{"compound": "amorphous B-N-C-H (29 at.% N, 26 at.% C and 5 at.% H, balance B, density 2.965 g/cm³)", "method": "r2SCAN+rVV10", "remark": "a learned potential made the glass; the glass is under strong stress", "pressure [GPa]": 14.1}
{"compound": "CdGeN2", "space_group": "I-42d", "system": "Al on Ge's site", "method": "r2SCAN with HSE06 band edges", "remark": "further charges may be stable", "number of singly occupied orbitals in the 0 charge state": 1, "number of singly occupied orbitals in the -1 charge state": 0.00}
{"compound": "TiPt2Cu2", "space_group": "C2/m", "method": "r²SCAN", "elastic stiffness C11 [GPa]": 299, "elastic stiffness C12 [GPa]": 190, "elastic stiffness C13 [GPa]": 146, "elastic stiffness C22 [GPa]": 266, "elastic stiffness C23 [GPa]": 171, "elastic stiffness C33 [GPa]": 287}
{"compound": "orthorhombic barium magnesium selenide (BaMgSe₂)", "space_group": "Pnma", "method": "r2SCAN+rVV10", "calculated density [g/cm3]": 4.52, "energy relative to competing phases [meV/atom]": 20, "cohesive energy [eV atom⁻¹]": 4.28}
{"compound": "monoclinic Mo-W-Pt compound Mo₅WPt₂", "space_group": "C2/m", "method": "GGA-PBEsol", "atomic volume [Å3/atom]": 15.3}
{"compound": "trigonal niobium tungsten molybdenum telluride (NbWMoTe₆)", "space_group": "P3m1", "method": "vdW-DF3-opt1", "density of states N(E) averaged over approximately E_F ± 0.2 eV [states/eV per atom]": 0.378}
{"compound": "Pt4Si", "space_group": "I4/m", "method": "r²SCAN", "ΔH_f [eV atom⁻¹]": -0.37}
{"compound": "Ba3Ag2Zn", "space_group": "P4/mmm", "method": "r²SCAN", "unscreened Drude plasma frequency ħω_p [eV]": 3.75, "unscreened plasma energy (minimum over polarisation directions) [eV]": 3.59, "position of the lowest plasmon resonance [eV]": 8.33, "α_s (opaque sample) [%]": 45, "visible light transmission (VLT) through a 10 nm film [%]": 43, "width of the hyperbolic region [eV]": 0.00}